Calculations on Tl3InP2Bi2 (C2) with DFT (PBEsol) yield a volume of the unit cell of 520.3 Å³ and a number of formula units Z of 2.
With Stillinger-Weber (force field), we obtain for ordered ZnS0.5Se0.5 (Pmc21) a unit cell volume of 171.7 Å³, a number of atoms in the cell of 8 and a volume per atom of 21.47 Å³.
Calculations on Sr2La2MgSn3O12 (P1) with r2SCAN meta-GGA yield a unit cell volume of 263.4 Å³ and a number of formula units Z of 1.
With r2SCAN+rVV10, we obtain for Li4PtO4 (I4/m) a conventional cell volume of 169.5 Å³ and a number of formula units Z of 2.
With r2SCAN meta-GGA, we obtain for ordered V3In0.5Ga0.5 (P4/mmm) a volume of the conventional unit cell of 119.0 Å³ and a number of atoms in the cell of 8.
Calculations on UCo2Ge2 (C2/m) with r2SCAN meta-GGA yield a unit cell volume (20 atoms) of 314.0 Å³ and a volume per atom of 15.70 Å³.
With PET-OMat-S+D3(BJ) (machine-learned potential), we obtain for K2SiBr6 (I4/m) a cell volume V (18 atoms) of 533.8 Å³.
With DFT-LDA, we obtain for Ti4HfCN4 (R3m) a unit cell volume (hexagonal axes) of 289.9 Å³, a number of atoms in the cell of 30 and a volume per atom of 9.663 Å³.
Calculations on Re2Fe (I4/mmm) with r2SCAN meta-GGA yield a unit-cell volume (6 atoms) of 82.86 Å³ and a volume per atom of 13.81 Å³.
Calculations on PrPtPb (F-43m) with r2SCAN meta-GGA yield a conventional cell volume (12 atoms) of 326.4 Å³.
Calculations on smithsonite (ZnCO3) with MACE-MPA-0 (machine-learned potential) yield a unit-cell volume (hexagonal axes, 30 atoms) of 296.2 Å³.
Calculations on rock salt TiC with PET-MAD-S 1.6 (machine-learned potential) yield a volume of the conventional unit cell (8 atoms) of 82.04 Å³.
Calculations on FeO (C2/m) with r2SCANh yield a volume of the conventional unit cell of 91.52 Å³ and a number of formula units Z of 4.
With DFT (PBE), we obtain for NaLaO2 (I41/amd) a unit cell volume of 267.6 Å³ and a number of atoms in the cell of 16.
With r2SCAN meta-GGA, we obtain for Hf4MnRu3 (Pmmm) a volume of the unit cell of 132.2 Å³, a number of atoms in the cell of 8 and a volume per atom of 16.53 Å³.
With r2SCAN+rVV10, we obtain for vysotskite (PdS) a conventional cell volume of 274.9 Å³ and a number of formula units Z of 8.
With HISS, we obtain for Cd4SSe2Te (C2/m) a unit-cell volume of 375.3 Å³ and a number of formula units Z of 2.
Calculations on PdGeF8 (Imm2) with HSE06 hybrid DFT yield a unit cell volume of 243.2 Å³ and a number of formula units Z of 2.
With BLYP, we obtain for Pd2AuSbSn (P3m1) a unit cell volume (Z = 1) of 110.3 Å³ and a volume per atom of 22.06 Å³.
Calculations on rock-salt HfC (Fm-3m) with DFT (PBEsol) yield a cell volume (8 atoms) of 97.65 Å³.
Calculations on Cs2Ba8Pt3Au7 (Amm2) with DFT (PBE) yield a unit-cell volume of 1384 Å³ and a number of formula units Z of 2.
Calculations on CdHfN2 (P3m1) with r2SCAN+rVV10 yield a conventional cell volume of 54.07 Å³, a number of atoms in the cell of 4 and a volume per atom of 13.52 Å³.
Calculations on Ti2NbCu3 (Amm2) with DFT (PBEsol) yield a unit cell volume of 170.3 Å³ and a number of atoms in the cell of 12.
Calculations on CaSiF6 (P4/nmm) with r2SCAN meta-GGA yield a unit-cell volume (Z = 2) of 212.5 Å³ and a volume per atom of 13.28 Å³.